Simulation summary

FePtAgCu (I-4m2); GGA-PBEsol; unit cell volume (Z = 2): 109.8 Å³
Li4Pm2TlIn (P4/mmm); r2SCAN+rVV10; unit cell volume (Z = 1): 165.0 Å³
MgZnAsCl (P3m1); LAK (remark: doubtful: the cell's symmetry or starting geometry may have kept it from a lower structure); unit cell volume (4 atoms): 107.4 Å³; volume per atom: 26.85 Å³
Sr2ZrTiO6 (I4/m); GGA-PBEsol; unit cell volume: 253.6 Å³; number of formula units Z: 2
Nb16CuPt (Cmmm); GFN1-xTB (tight binding); unit cell volume (36 atoms): 665.7 Å³
LaTaPO (P4/nmm); GGA-PBEsol; unit cell volume: 145.3 Å³; number of formula units Z: 2
Au8WSSe6 (P3m1); rVV10; unit cell volume: 401.2 Å³; number of formula units Z: 1
SrAg2MnBr8 (P2/m); r2SCAN+U+rVV10; unit cell volume: 346.2 Å³; number of formula units Z: 1
CuC2N3 (Pnma); r²SCAN; unit cell volume (24 atoms): 325.8 Å³
HfZr2PdNi3Sb4 (Pm); PET-OMat-S (machine-learned potential); unit cell volume (Z = 1): 215.0 Å³; volume per atom: 19.54 Å³
MnCuPtAu (Pmmm); PET-OMat-S (machine-learned potential); unit cell volume (Z = 1): 59.80 Å³
TaVSi2As2 (P4mm); PET-OMAD-S (machine-learned potential); unit cell volume (Z = 1): 89.76 Å³
Ge3MoTe3O2F16 (C2); r2SCAN+rVV10; unit cell volume (Z = 4): 1486 Å³
LaNiMn2N3 (P6322); r²SCAN; unit cell volume: 201.9 Å³; number of formula units Z: 2; volume per atom: 14.42 Å³
V10Cd3C5 (P-3m1); r²SCAN; unit cell volume: 222.7 Å³; number of atoms in the cell: 18
TaNbWMo (P4mm); GGA-PBEsol; unit cell volume: 65.60 Å³; number of formula units Z: 1